Computed values

CoGaAlO<sub>4</sub> (space group P4<sub>1</sub>22) by r2SCAN+U → V/N 9.9 A^3/atom
Cs2RbInAs2 (space group Ibam) by r2SCAN+rVV10 → electric field gradient V<sub>zz</sub> at Cs -9.83 ×10²¹ V/m², (V<sub>xx</sub> − V<sub>yy</sub>)/V<sub>zz</sub> at the Cs site 0.68, modulus of the cesium nuclear quadrupole coupling e²Qq/h 0.815 MHz, highest pure quadrupole resonance frequency of cesium 0.166 MHz, electric field gradient V<sub>zz</sub> at Rb -8.49 ×10²¹ V/m², (V<sub>xx</sub> − V<sub>yy</sub>)/V<sub>zz</sub> at the Rb site 0.29
Nb<sub>2</sub>Mo<sub>2</sub>S<sub>5</sub>Se<sub>3</sub> (space group P3m1), P = 3 GPa by rev-vdW-DF2 → V/N 18.1 A^3/atom
orthorhombic Sb2Se3 (space group Pnma), Te on Sb's site, site 4c at 0.03 0.25 0.17 by HSE06 → transition level (1+/1-) above E<sub>v</sub> 0.88 eV, transition level (1+/1-) below E<sub>c</sub> 0.57 eV